Computed values

At the PET-OMAD-S (machine-learned potential) level, Cu<sub>12</sub>AlAg<sub>3</sub> (space group Immm, No. 71) shows a cell volume V of 401.6 Å³, a number of atoms in the cell of 32 and a volume per atom of 12.55 Å³.

According to DFT (r2SCAN), Mn<sub>3</sub>Mo<sub>2</sub>F<sub>12</sub> (space group R-3, No. 148) has a unit cell volume (hexagonal axes, 51 atoms) of 690.0 Å³ and a volume per atom of 13.53 Å³.

According to PET-OMat-S (machine-learned potential), Fe<sub>4</sub>Co<sub>3</sub>Pt (space group P4/mmm, No. 123) has a unit cell volume (Z = 1) of 97.66 Å³.

According to PET-OMAD-S (machine-learned potential), TiMoPtSi<sub>3</sub> (space group Amm2, No. 38) has a volume of the unit cell of 170.4 Å³ and a number of formula units Z of 2.

At the DFT (r2SCAN) level, BaPbHf<sub>2</sub>O<sub>6</sub> (space group P4/mmm, No. 123) shows a volume of the unit cell (10 atoms) of 142.0 Å³.

According to DFT (r2SCAN), Zr<sub>3</sub>Zn<sub>2</sub>Al (space group Cmmm, No. 65) has a cell volume V of 224.4 Å³, a number of formula units Z of 2 and a volume per atom of 18.70 Å³.

At the DFT (PBEsol) level, In<sub>2</sub>PAs (space group P-4m2, No. 115) shows a unit-cell volume (4 atoms) of 107.1 Å³ and a volume per atom of 26.78 Å³.

According to r2SCAN+U, La4Ni4O11 (space group C2/c) has a unit cell volume of 912.8 Å³, a number of atoms in the cell of 76 and a volume per atom of 12.01 Å³.

According to DFT (r2SCAN), K<sub>3</sub>Pb<sub>2</sub>F<sub>11</sub> (space group I4/m, No. 87) has a unit cell volume of 592.3 Å³, a number of atoms in the cell of 32 and a volume per atom of 18.51 Å³.

According to DFT (r2SCAN), HfZrO4 (space group P2/c) has a cell volume of 170.2 Å³ and a number of atoms in the cell of 12.

At the DFT (r2SCAN) level, Ta3Nb3Pd2 (space group C2/m) shows a cell volume of 276.0 Å³, a number of atoms in the cell of 16 and a volume per atom of 17.25 Å³.

At the hybrid DFT (HSE06) level, LiO (space group P4<sub>2</sub>/mnm, No. 136) shows a unit cell volume of 77.46 Å³, a number of atoms in the cell of 8 and a volume per atom of 9.683 Å³.

According to DFT (r2SCAN), LiSc2Hf4Hg2B12 (space group P-3m1) has a cell volume of 241.9 Å³ and a number of atoms in the cell of 21.

According to SevenNet-l3i5 (machine-learned potential), Ge<sub>2</sub>STe (space group P2<sub>1</sub>/m, No. 11) has a unit cell volume of 199.2 Å³ and a number of formula units Z of 2.

At the hybrid DFT (HSE06) level, LuHfO<sub>3</sub>F (space group Pc, No. 7) shows a unit cell volume of 144.2 Å³ and a number of atoms in the cell of 12.

At the vdW-DF-cx level, WAlCu (space group I4mm, No. 107) shows a unit-cell volume (Z = 2) of 84.16 Å³.